| formula | space group | method | result |
|---|---|---|---|
| CuFrCl$_2$ | Cmcm | r2SCAN+SOC | spin splitting ΔE$_{VB}$ 0.00 meV; VB spin-splitting coefficient α 0.00 eV Å; conduction-electron spin splitting 0.00 meV; linear spin-splitting coefficient of the conduction band 0.00 eV Å |
| paraelectric lithium metaniobate | - | r2SCAN+SOC | spin splitting ΔE$_{VB}$ 0.00 meV; VB spin-splitting coefficient α 0.00 eV Å; conduction-electron spin splitting 0.00 meV; linear spin-splitting coefficient of the conduction band 0.00 eV Å |
| LaInPO | R-3m | r2SCAN+SOC | spin splitting ΔE$_{VB}$ 0.00 meV; VB spin-splitting coefficient α 0.00 eV Å; conduction-electron spin splitting 0.00 meV; linear spin-splitting coefficient of the conduction band 0.00 eV Å |
| RbLi3Cd4F12 | Im-3 | r2SCAN+SOC | spin splitting ΔE$_{VB}$ 0.00 meV; VB spin-splitting coefficient α 0.00 eV Å; conduction-electron spin splitting 0.00 meV; linear spin-splitting coefficient of the conduction band 0.00 eV Å |
| C$_7$H$_4$N$_4$S | P2$_1$/c | r2SCAN+SOC | spin splitting ΔE$_{VB}$ 0.00 meV; VB spin-splitting coefficient α 0.00 eV Å; conduction-electron spin splitting 0.00 meV; linear spin-splitting coefficient of the conduction band 0.00 eV Å |
| Pb2Cl3F | C2/m | r2SCAN+SOC | spin splitting ΔE$_{VB}$ 0.00 meV; VB spin-splitting coefficient α 0.00 eV Å; conduction-electron spin splitting 0.00 meV; linear spin-splitting coefficient of the conduction band 0.00 eV Å |
| Ba4PbBr10 | Immm | r2SCAN+SOC | spin splitting ΔE$_{VB}$ 0.00 meV; VB spin-splitting coefficient α 0.00 eV Å; conduction-electron spin splitting 0.00 meV; linear spin-splitting coefficient of the conduction band 0.00 eV Å |
| C$_{24}$H$_{22}$Na$_2$O$_{12}$P$_4$ | P$\bar{1}$ | r2SCAN+SOC | spin splitting ΔE$_{VB}$ 0.00 meV; VB spin-splitting coefficient α 0.00 eV Å; conduction-electron spin splitting 0.00 meV; linear spin-splitting coefficient of the conduction band 0.00 eV Å |
| SnHgF$_6$ | R$\bar{3}$ | r2SCAN+SOC | spin splitting ΔE$_{VB}$ 0.00 meV; VB spin-splitting coefficient α 0.00 eV Å; conduction-electron spin splitting 0.00 meV; linear spin-splitting coefficient of the conduction band 0.00 eV Å |
| Li5SiN3 | C2/c | r2SCAN+SOC | spin splitting ΔE$_{VB}$ 0.00 meV; VB spin-splitting coefficient α 0.00 eV Å; conduction-electron spin splitting 0.00 meV; linear spin-splitting coefficient of the conduction band 0.00 eV Å |
| PbSr$_3$Te$_4$ | P4/mmm | r2SCAN+SOC | spin splitting ΔE$_{VB}$ 0.00 meV; VB spin-splitting coefficient α 0.00 eV Å; conduction-electron spin splitting 0.00 meV; linear spin-splitting coefficient of the conduction band 0.00 eV Å |
| C$_9$H$_{12}$N$_4$O | P2$_1$ | r2SCAN+SOC | spin splitting ΔE$_{VB}$ 0.00 meV; conduction-electron spin splitting 0.00 meV |
| BaP$_3$ | C2/m | r2SCAN+SOC | spin splitting ΔE$_{VB}$ 0.00 meV; VB spin-splitting coefficient α 0.00 eV Å; conduction-electron spin splitting 0.00 meV; linear spin-splitting coefficient of the conduction band 0.00 eV Å |
| C$_{24}$H$_{38}$N$_2$O$_4$ | P$\bar{1}$ | r2SCAN+SOC | spin splitting ΔE$_{VB}$ 0.00 meV; VB spin-splitting coefficient α 0.00 eV Å; conduction-electron spin splitting 0.00 meV; linear spin-splitting coefficient of the conduction band 0.00 eV Å |
| C$_8$H$_5$F$_3$N$_2$O | P$\bar{1}$ | r2SCAN+SOC | spin splitting ΔE$_{VB}$ 0.00 meV; VB spin-splitting coefficient α 0.00 eV Å; conduction-electron spin splitting 0.00 meV; linear spin-splitting coefficient of the conduction band 0.00 eV Å |
| BiAuS2 | P1 | r2SCAN+SOC | spin splitting ΔE$_{VB}$ 190 meV; conduction-electron spin splitting 160 meV |
| monoclinic thallium thiogallate | C2/c | r2SCAN+SOC | spin splitting ΔE$_{VB}$ 0.00 meV; VB spin-splitting coefficient α 0.00 eV Å; conduction-electron spin splitting 0.00 meV; linear spin-splitting coefficient of the conduction band 0.00 eV Å |
| CdLiPSe$_4$ | I$\bar{4}$ | r2SCAN+SOC | spin splitting ΔE$_{VB}$ 0.00 meV; VB spin-splitting coefficient α 0.09 eV Å; conduction-electron spin splitting 0.00 meV; linear spin-splitting coefficient of the conduction band 0.06 eV Å |
| Al$_3$Ca$_3$N$_5$ | P$\bar{1}$ | r2SCAN+SOC | spin splitting ΔE$_{VB}$ 0.00 meV; VB spin-splitting coefficient α 0.00 eV Å; conduction-electron spin splitting 0.00 meV; linear spin-splitting coefficient of the conduction band 0.00 eV Å |
| sinnerite (Cu$_6$As$_4$S$_9$) | - | r2SCAN+SOC | spin splitting ΔE$_{VB}$ 0.00 meV; VB spin-splitting coefficient α 0.06 eV Å; conduction-electron spin splitting 14 meV |
| calcium metatantalate | Pnma | r2SCAN+SOC | spin splitting ΔE$_{VB}$ 0.00 meV; VB spin-splitting coefficient α 0.00 eV Å; conduction-electron spin splitting 0.00 meV; linear spin-splitting coefficient of the conduction band 0.00 eV Å |